Simulation summary

crystal, theory, linear thermal expansion coefficient αc at room temperature calculated with a machine learning interatomic potential [ppm/°C]
full-Heusler AlAu2Sc, "a learned potential, quasi-harmonic to first order, on a structure that the potential relaxed and DFT didn't", 15.8